According to Boltzmann equation in r2SCAN, O6TeY2 [P212121] has a wave-like tunneling fraction of the lattice thermal conductivity at 300 K from the Boltzmann transport equation with r2SCAN of 8.20 %, a κ_ph anisotropy ratio (max/min, 300 K, r2SCAN-BTE) of 1.11, a κ_lat along the lowest-conductivity axis (T = 300 K, r²SCAN) of 4.16 W/m-K, a ⟨Γ/ω⟩ (phonon BTE, r2SCAN, 300 K) of 1.57 % and a direction-averaged lattice contribution to the thermal conductivity at 300 K from Boltzmann transport theory at the r2SCAN level of 4.34 W/m-K.
According to HSE06 with spin–orbit coupling, p-type conduction in Ba3O9Y4 [R32] (remark: The holes are so heavy that they may hop rather than move in bands, which the calculation assumes) has a Seebeck coefficient α for a doping density of 1e+18/cm³ at 900 K of 872 μV K⁻¹, a Seebeck coefficient α for a doping density of 1e+19/cm³ at 900 K of 674 μV K⁻¹, a Seebeck coefficient α for a doping density of 1e+20/cm³ at 900 K of 476 μV K⁻¹ and a Seebeck coefficient α for a doping density of 1e+21/cm³ at 900 K of 280 μV K⁻¹.